{"compound": "AcHO2", "space_group": "P21", "method": "PBEsol", "V/N [Å³ per atom]": 14}
{"compound": "Sc3WFe8", "space_group": "R3m", "method": "r2SCAN", "Drude plasma energy ħΩ_p [eV]": 2.50, "v_F,rms [×10⁵ m/s]": 2.44, "ρ·λ [×10⁻¹⁶ Ω m²]": 21.1, "lowest plasma frequency ω_p [eV]": 2.17, "plasma frequency along the direction where it is highest [eV]": 2.65, "ρλ product along the best axis [×10⁻¹⁶ Ω m²]": 19.1}